{"compound": "chalcopyrite CuAlSe2", "method": "DFT-r2SCAN", "rms displacement along one axis at 0 K (Cu) [Å]": 0.054, "rms displacement along one axis at 0 K (Al) [Å]": 0.052, "rms displacement along one axis at 0 K (Se) [Å]": 0.042}
{"compound": "strontium lead zirconium oxide (Sr2PbZrO6)", "space_group": "P2_1/c", "method": "DFT-r2SCAN", "rms displacement along one axis at 0 K (Sr) [Å]": 0.041, "rms displacement along one axis at 0 K (Pb) [Å]": 0.027, "rms displacement along one axis at 0 K (Zr) [Å]": 0.032, "rms displacement along one axis at 0 K (O) [Å]": 0.061}
{"compound": "K2Zr(NH2)6", "space_group": "R-3c", "method": "DFT-r2SCAN", "rms displacement along one axis at 0 K (K) [Å]": 0.075, "rms displacement along one axis at 0 K (Zr) [Å]": 0.042, "rms displacement along one axis at 0 K (N) [Å]": 0.080, "rms displacement along one axis at 0 K (H) [Å]": 0.149}
{"compound": "potassium copper oxide (KCuO)", "space_group": "I4/mmm", "method": "DFT-r2SCAN", "rms displacement along one axis at 0 K (K) [Å]": 0.061, "rms displacement along one axis at 0 K (Cu) [Å]": 0.049, "rms displacement along one axis at 0 K (O) [Å]": 0.063}
{"compound": "ordered Mg0.5Hg0.5S", "space_group": "Cm", "method": "DFT-r2SCAN", "rms displacement along one axis at 0 K (Mg) [Å]": 0.062, "rms displacement along one axis at 0 K (Hg) [Å]": 0.047, "rms displacement along one axis at 0 K (S) [Å]": 0.055}
{"compound": "InBS2", "space_group": "R-3m", "method": "DFT-r2SCAN", "rms displacement along one axis at 0 K (In) [Å]": 0.058, "rms displacement along one axis at 0 K (B) [Å]": 0.061, "rms displacement along one axis at 0 K (S) [Å]": 0.054}
{"compound": "cesium thallium manganese chloride (CsTl2MnCl5)", "space_group": "I4/mcm", "method": "r²SCAN+U+rVV10", "rms displacement along one axis at 0 K (Cs) [Å]": 0.050, "rms displacement along one axis at 0 K (Tl) [Å]": 0.049, "rms displacement along one axis at 0 K (Mn) [Å]": 0.054, "rms displacement along one axis at 0 K (Cl) [Å]": 0.069}
{"compound": "CaCu4Al8 intermetallic", "space_group": "I4/mmm", "method": "DFT-r2SCAN", "rms displacement along one axis at 0 K (Ca) [Å]": 0.047, "rms displacement along one axis at 0 K (Cu) [Å]": 0.044, "rms displacement along one axis at 0 K (Al) [Å]": 0.052}
{"compound": "silver cobalt indium fluoride (AgCoInF6)", "space_group": "P-31c", "method": "r²SCAN+U", "rms displacement along one axis at 0 K (Ag) [Å]": 0.047, "rms displacement along one axis at 0 K (Co) [Å]": 0.047, "rms displacement along one axis at 0 K (In) [Å]": 0.041, "rms displacement along one axis at 0 K (F) [Å]": 0.069}
{"compound": "barium palladium oxide (Ba4PdO6)", "space_group": "R-3c", "method": "DFT-r2SCAN", "rms displacement along one axis at 0 K (Ba) [Å]": 0.037, "rms displacement along one axis at 0 K (Pd) [Å]": 0.031, "rms displacement along one axis at 0 K (O) [Å]": 0.060}
{"compound": "zinc aluminum oxide (ZnAl10O16)", "space_group": "R3m", "method": "DFT-r2SCAN", "rms displacement along one axis at 0 K (Zn) [Å]": 0.038, "rms displacement along one axis at 0 K (Al) [Å]": 0.042, "rms displacement along one axis at 0 K (O) [Å]": 0.049}
{"compound": "calcium iridium germanide (Ca3Ir4Ge4)", "space_group": "I-43m", "method": "DFT-r2SCAN", "rms displacement along one axis at 0 K (Ca) [Å]": 0.062, "rms displacement along one axis at 0 K (Ir) [Å]": 0.030, "rms displacement along one axis at 0 K (Ge) [Å]": 0.040}